DFT results

ZnSnSbAs [Cc] by r2SCAN+rVV10 → electron effective mass at 9° from the c axis 0.019 m_0, effective mass of electrons along the crystallographic b axis 0.029 m_0, effective electron mass at 9° to the a* axis 0.039 m_0
Cs2CdZnF6 [Fm-3m] by DFT (r2SCAN) → electric field gradient Vzz at Cs 0.00 ×10²¹ V/m², electric field gradient Vzz at Cd 0.00 ×10²¹ V/m², electric field gradient Vzz at Zn 0.00 ×10²¹ V/m², electric field gradient Vzz at F 10.0 ×10²¹ V/m², ηQ(F) 0.00
Ca4PdCu [C2/c] by DFT (r2SCAN) → imaginary dielectric function ε2 (interband only) at 0.5 eV 90, imaginary dielectric function ε2 (interband only) at 0.75 eV 51, imaginary dielectric function ε2 (interband only) at 1 eV 29, imaginary dielectric function ε2 (interband only) at 1.25 eV 20, imaginary dielectric function ε2 (interband only) at 1.5 eV 14, imaginary dielectric function ε2 (interband only) at 2 eV 6.3
MoNi5 [Cmmm], at a pressure of 2 GPa by hybrid DFT (HSE06) → min. optical phonon freq. at Γ (imag. as negative) 163.8 cm⁻¹
CeScGe [I4/mmm] by DFT (r2SCAN) → ρ_calc 5.67 g/cm3, atomization energy per atom 4.73 eV per atom
Ir3Zr/a-ZrO2 by DFT (r2SCAN) (remark: a learned potential made the glass; this method failed a lab check: effective work function on HfO₂) → eWF 4.372 eV
Cs2BaTa6O3Br15 [P-31c] by r2SCAN+rVV10 → cell volume per atom 27.1 Å³ per atom
ZrS3/InSe vdW heterojunction by r2SCAN+rVV10 with HSE06 band edges → CBO (top layer − the bottom layer) -0.508 eV
K2SnSe2 [P21/c], silver substituting for tin (AgSn) by the study of a defect (r2SCAN+rVV10, against HSE06's band edges, with one trapped carrier's self-interaction removed) → defect formation energy for a midgap Fermi level, minimized over the allowed atomic chemical potentials 1.06 eV, E_form (lowest-energy defect site, midgap EF, growth conditions favouring the defect) 1.06 eV
BaZn2Al2 [I4/mmm] by DFT (r2SCAN) → ⟨ε2^inter⟩ (800–2500 nm) 22
Y3RuCu2 [P4/mmm] by DFT (r2SCAN) (remark: metallic, and in good metals electrons carry most of the heat) → bulk/shear modulus ratio 2.09, vl 4.57 km/s, S-wave velocity VS 2.47 km/s, vm 2.76 km/s, Debye temperature 300 K, minimal lattice thermal conductivity (k_min) 0.71 W/m·K
ScAuGaAl4 [P4/mmm] by revTPSS → calculated energy band gap 0.00 eV
amorphous Si92Zr8 oxide by r2SCAN+rVV10 (remark: a learned potential made the glass) → minimum thermal conductivity κ_min at 300 K from the Cahill model 0.99 W/m·K, Cahill-Pohl minimum thermal conductivity at high temperature 1.1 W/m·K, vL 5.51 km/s, transverse sound velocity 3.33 km/s
La4SnSeS2 [P2/m] by hybrid DFT (HSE06) → calculated energy band gap 0.00 eV
Y3NiPd2In3 [P-62m] by DFT (r2SCAN) → average Bader volume of Y 15.8 Å3, average Bader volume of Ni 17.7 Å3, average Bader volume of Pd 26.4 Å3, average Bader volume of In 24.0 Å3
LuBiO4 [P2/c], CB electrons by HSE06 + spin-orbit coupling → peak relaxation-time-normalized power factor at 300 K 2.5 ×10¹⁰ W/(m K² s), peak relaxation-time-normalized power factor at 600 K 6.8 ×10¹⁰ W/(m K² s), peak relaxation-time-normalized power factor at 900 K 12 ×10¹⁰ W/(m K² s)